Calculated properties

Within DFT (PBE), Mo₂NdSi₂C (P4/mmm) (without spin polarization) is found to have a mass density of 6.94 g/cm^3 and a density of states at the Fermi energy of 0.52 per eV per atom.
lithium hexafluorostannate (C2/m) was studied in DFT (PBE), where its mass density equals 2.78 g/cm^3, its energy above the convex hull of competing phases equals -117 meV atom⁻¹ and its energy of cohesion equals 4.22 eV/atom.
Within r²SCAN+rVV10, CsTaN2Br6 (I-4m2) is found to have a mass density of 4.49 g/cm^3, an energy above the convex hull of competing phases of 12 meV atom⁻¹ and an energy of cohesion of 3.85 eV/atom.
SnRhCuS₄ (Imma) was studied in r2SCAN meta-GGA, where its mass density equals 5.25 g/cm^3, its energy above the convex hull of competing phases equals -62 meV atom⁻¹ and its energy of cohesion equals 4.08 eV/atom.
Within r2SCAN meta-GGA, Sn₂VTi₃ (P6̄m2) is found to have a mass density of 6.59 g/cm^3, an energy of cohesion of 4.51 eV/atom and a density of states at the Fermi energy of 0.43 per eV per atom.
Within r²SCAN+rVV10, SnZnLi₂Se₄ (Pc) is found to have a mass density of 4.36 g/cm^3, an energy above the convex hull of competing phases of -15 meV atom⁻¹ and an energy of cohesion of 3.33 eV/atom. As measured, it has a density of 4.362 g/cm³ (monoclinic, calculated from X-ray cell).
Within r2SCAN meta-GGA, InBa₂ (Pnma) is found to have a mass density of 4.83 g/cm^3, an energy above the convex hull of competing phases of 10 meV atom⁻¹, an energy of cohesion of 2.59 eV/atom and a density of states at the Fermi energy of 1.28 per eV per atom.
Within r2SCAN meta-GGA, CuNi2TeO6 (C2/m) is found to have a mass density of 5.88 g/cm^3 and an energy of cohesion of 4.26 eV/atom.
Within r2SCAN meta-GGA, monoclinic calcium carbide-II is found to have a mass density of 2.21 g/cm^3, an energy above the convex hull of competing phases of -28 meV atom⁻¹ and an energy of cohesion of 5.91 eV/atom. As measured, it has a density of 2.17 g/cm³ (II, X-ray density).
Within r²SCAN+rVV10, anti-CdCl2-type caesium oxide (R3̄m) is found to have a mass density of 4.89 g/cm^3 and an energy of cohesion of 2.66 eV/atom. In the lab, it shows a density of 4.65 g/cm³ and a cohesive energy of 173 kcal/mol, or 2.501 eV per atom.
Within r2SCAN meta-GGA, manganese dioxide (C2/m) is found to have a mass density of 3.28 g/cm^3, an energy above the convex hull of competing phases of 64 meV atom⁻¹ and an energy of cohesion of 4.91 eV/atom. As measured, MnO2 (phase not stated) has a cohesive energy of 1299.1 kJ/mol (298 K). As measured, MnO2 (pyrolusite, P42/mnm) has a density of 5.026 g/cm³ (given as specific gravity).
BeMnF4 (I41/amd) was studied in r²SCAN+U, where its mass density equals 3.60 g/cm^3 and its energy above the convex hull of competing phases equals -3 meV atom⁻¹.
Within r2SCAN meta-GGA, NbGdCa₂O₆ (P2₁) is found to have a mass density of 5.38 g/cm^3, an energy above the convex hull of competing phases of 3 meV atom⁻¹ and an energy of cohesion of 6.53 eV/atom.
PbCdCa₂ (Fm3̄m) was studied in r2SCAN meta-GGA, where its mass density equals 5.79 g/cm^3, its energy above the convex hull of competing phases equals -8 meV atom⁻¹, its energy of cohesion equals 2.60 eV/atom and its density of states at the Fermi energy equals 0.21 per eV per atom.
Within r2SCAN meta-GGA, KMn2FeS4 (C2/m) is found to have a mass density of 3.01 g/cm^3, an energy above the convex hull of competing phases of 55 meV atom⁻¹ and an energy of cohesion of 4.00 eV/atom.
Within DFT (PBEsol), Li₃NaTe₂ (Pn3̄m) is found to have a mass density of 3.292 g/cm^3, an average distance from each atom to its closest neighbor of 2.904 Å, a unit cell dimension a of 6.707 Å, an average distance from Li to its 4 nearest neighbors of 2.904 Å and an average distance from Na to its 4 nearest neighbors of 2.904 Å.
AlTi₂ (Cmmm) was studied in r2SCAN meta-GGA, where its mass density equals 4.08 g/cm^3, its energy above the convex hull of competing phases equals 42 meV atom⁻¹, its energy of cohesion equals 4.62 eV/atom and its density of states at the Fermi energy equals 0.75 per eV per atom.
NiPdTe2 (P-3m1) was studied in r²SCAN+rVV10, where its mass density equals 8.83 g/cm^3, its energy above the convex hull of competing phases equals 38 meV atom⁻¹, its energy of cohesion equals 3.85 eV/atom and its density of states at the Fermi energy equals 0.57 per eV per atom.
Within r2SCAN meta-GGA, ScYb₂Si₂ (P4/mbm) is found to have a mass density of 6.69 g/cm^3, an energy above the convex hull of competing phases of 56 meV atom⁻¹, an energy of cohesion of 4.17 eV/atom and a density of states at the Fermi energy of 1.41 per eV per atom.
Within r2SCAN meta-GGA, Au₂YSi₂ (I4/mmm) is found to have a mass density of 9.75 g/cm^3, an energy above the convex hull of competing phases of 8 meV atom⁻¹, an energy of cohesion of 4.64 eV/atom and a density of states at the Fermi energy of 0.23 per eV per atom.
Within r2SCAN meta-GGA, RuThSi (I4₁md) is found to have a mass density of 9.55 g/cm^3, an energy of cohesion of 6.38 eV/atom and a density of states at the Fermi energy of 0.631 per eV per atom.
Within r²SCAN+U, FeMnSbO₆ (P312) is found to have a mass density of 5.80 g/cm^3.
PbHf3Si4O16 (P-4m2) was studied in r²SCAN+rVV10, where its mass density equals 7.05 g/cm^3, its energy above the convex hull of competing phases equals 25 meV atom⁻¹ and its energy of cohesion equals 6.78 eV/atom.
Within r2SCAN meta-GGA, LiSiBO4 (I-4) is found to have a mass density of 2.78 g/cm^3 and an energy of cohesion of 6.11 eV/atom.
TiScMnO₄ (C2/m) was studied in r²SCAN+U, where its mass density equals 4.20 g/cm^3 and its energy above the convex hull of competing phases equals 21 meV atom⁻¹.
Al₃V₈B₆ (Cmmm) was studied in r2SCAN meta-GGA, where its mass density equals 5.04 g/cm^3, its energy above the convex hull of competing phases equals 61 meV atom⁻¹, its energy of cohesion equals 5.70 eV/atom and its density of states at the Fermi energy equals 0.45 per eV per atom.
Within r²SCAN+rVV10, indium monosulfide (R3m) is found to have a mass density of 4.63 g/cm^3, an energy above the convex hull of competing phases of 14 meV atom⁻¹ and an energy of cohesion of 3.55 eV/atom. When InS (Pnnm) is measured, the density is 5.18 g/cm³.
Within r²SCAN+rVV10, Pb₂TeO₅ (C2/c) is found to have a mass density of 8.87 g/cm^3, an energy above the convex hull of competing phases of -31 meV atom⁻¹ and an energy of cohesion of 4.19 eV/atom. Experiment gives it a density of 8.806 g/cm³ (ottoite, calculated from X-ray cell).
Mn4Co8InGe3 (Pm-3m) was studied in r2SCAN meta-GGA, where its mass density equals 8.94 g/cm^3, its energy of cohesion equals 4.24 eV/atom and its density of states at the Fermi energy equals 0.41 per eV per atom.
Within r2SCAN meta-GGA, SrBaPI (R3m) is found to have a mass density of 4.21 g/cm^3, an energy above the convex hull of competing phases of 6 meV atom⁻¹ and an energy of cohesion of 3.81 eV/atom.
BiNiO3 (R3c) was studied in r²SCAN+U+rVV10, where its mass density equals 9.20 g/cm^3, its energy above the convex hull of competing phases equals 65 meV atom⁻¹ and its density of states at the Fermi energy equals 0.12 per eV per atom.
sodium niobate (R3m) was studied in r²SCAN+rVV10, where its mass density equals 4.40 g/cm^3 and its energy of cohesion equals 6.04 eV/atom. Experiment gives NaNbO3 (lueshite, Pbcm) a density of 4.44 g/cm³.